Computed values

Formula & Symmetry & Functional & Remark & Result \\
\hline
Na2CoO3 & Cc & DFT (r2SCAN) & - & net magnetisation per formula unit 0.00 Bohr magnetons \\
Sr$_2$Cu$_3$O$_4$Cl$_2$ & I4/mmm & DFT (r2SCAN) & - & magnetic moment 1.00 μB per formula unit \\
TiCrAs & Pnma & DFT (r2SCAN) & - & total magnetic moment 0.00 μB per formula unit \\
Co$_9$Pd$_2$Al$_5$Te$_2$ & I4/mmm & DFT (r2SCAN) & the magnetic order is undecided & net magnetic moment 0.00 μB/formula unit \\
Zr$_8$Sn$_2$N$_7$ & P-3m1 & r2SCAN+rVV10 & - & total magnetic moment per formula unit 0.00 μB \\
Ta2IrB3 & Cmcm & DFT-PBE & - & magnetic moment 0.00 μB/formula unit \\
MoZn$_3$ & Pm-3m & DFT-PBEsol & - & total magnetic moment 0.00 μB/formula unit \\
LaGd$_2$Pb$_9$ & P-3m1 & DFT-PBEsol & another spin order may be lower & total magnetic moment 13.52 μB per formula unit \\
ZnNi$_2$GeO$_5$ & C2/m & r2SCAN+U & - & magnetic moment 0.00 μB per formula unit \\
Ca17HgSb6(BO3)6 & P31m & r2SCANh & - & magnetic moment 0.00 μB/formula unit \\
Nb$_3$Fe & P4/mmm & v2-sregTM & another spin order may be lower & total spin moment 0.59 μB/formula unit \\
Ni2Pt & Immm & DFT (r2SCAN) & - & net magnetic moment 2.03 μB/formula unit \\